DFT-PBEsol predicts that monoclinic ordered Ta0.25Nb0.75Ga (Cm) has a density of states within about 0.4 eV of the Fermi level of 0.302 states/eV per atom, a shear modulus (Hill average) of 80.67 GPa, a Young's modulus (Hill average) of 209.7 GPa, a highest zone-centre vibration of the computed cell of 306.7 cm⁻¹, an energy of mixing from NbGa and TaGa in the Cmcm structure of -1.605 meV/atom and a Poisson's ratio (Hill average) of 0.300. DFT-PBEsol gives V_Sc⁰ (13-fold site) in tetragonal Sc-Rh-Ag compound Sc3Rh2Ag (P4/mmm) (24-atom supercell) a density of states within about 0.4 eV of the Fermi level of 0.588 states/eV per atom. HSE12s predicts that monoclinic Ni5S5O3 (Cm) has a density of states within about 0.4 eV of the Fermi level of 0.374 states/eV per atom. DFT-PBEsol predicts that monoclinic yttrium germanide (YGe) (P2_1/m) has a density of states within about 0.4 eV of the Fermi level of 0.510 states/eV per atom and a highest zone-centre vibration of the computed cell of 214.4 cm⁻¹.